First-principles data

Compound, Space group, Theory, Result
NbIrSi, P21/m, r²SCAN, "electrons per atom (filled shells, Nb 4d) 4.3; band centre from the Fermi level (filled shells, Nb 4d) -2.90 eV; electrons per atom (filled shells, Ir 5d) 8.0; band centre from the Fermi level (filled shells, Ir 5d) -3.78 eV; electrons per atom (filled shells, Si 3p) 2.9; band centre from the Fermi level (filled shells, Si 3p) -4.54 eV"
LaPuBr5, P21/m, r²SCAN+rVV10, "electrons per atom (filled shells, Br 4p) 5.3; band centre from the valence band top (filled shells, Br 4p) -4.41 eV"